{"formula": "amorphous Al-Hf-Si-O-N (cation ratio Al:Hf:Si = 58:27:15, N/(N+O) = 0.5)", "xc": "r2SCAN+rVV10", "remark": "a learned potential made the glass", "mass per unit volume [g/cm3]": 5.28}
{"formula": "MoO2Cl2·H2O", "sg": "Pmn21", "case": "holes", "xc": "r2SCAN + SOC", "thermopower at 600 K for a doping level of 1e+18 cm⁻³ [μV K⁻¹]": 844, "thermopower at 600 K for a doping level of 1e+19 cm⁻³ [μV K⁻¹]": 646, "thermopower at 600 K for a doping level of 1e+20 cm⁻³ [μV K⁻¹]": 448, "thermopower at 600 K for a doping level of 1e+21 cm⁻³ [μV K⁻¹]": 252}
{"formula": "β-BeCl2", "xc": "r²SCAN", "Cl 3p electron count per atom (filled states)": 5.3, "mean energy of the filled chlorine 3p states measured from the valence band edge [eV]": -1.54}
{"formula": "AuCuSr3", "sg": "C2/m, No. 12", "xc": "r²SCAN", "plasma frequency [eV]": 2.50, "√⟨v_F²⟩ [×10⁵ m/s]": 3.43, "ρ0λ product [×10⁻¹⁶ Ω m²]": 29.3, "ħω_p,min [eV]": 2.19, "largest principal value of ωp [eV]": 2.83, "product of resistivity and electron mean free path along the most favourable axis [×10⁻¹⁶ Ω m²]": 23.7}
{"formula": "CoThC2", "sg": "Amm2, No. 38", "xc": "r²SCAN", "absorptive part ε2 of the interband dielectric function averaged from 800 to 2500 nm": 13}
{"formula": "Cr3SeI6Br", "sg": "P3m1", "xc": "r2SCAN + SOC", "spin contribution to the magnetization [T]": 0.31}
{"formula": "Na2LiNiCl6", "sg": "P1", "xc": "r2SCAN+U shifted to the HSE06 gap", "calculated onset–gap separation (E_onset − E_gap) [eV]": 0.10, "direct absorption onset at α = 10 μm⁻¹ [eV]": 1.40, "η_max of an ideal 0.5 μm thick solar cell (direct transitions only) [%]": 29.8}
{"formula": "GaCuTeSe", "sg": "Cc, No. 9", "xc": "r2SCAN+rVV10", "mean net atomic charge of Cu from Bader analysis [e]": 0.31, "mean net atomic charge of Ga from Bader analysis [e]": 0.86, "mean net atomic charge of Te from Bader analysis [e]": -0.44, "mean net atomic charge of Se from Bader analysis [e]": -0.73}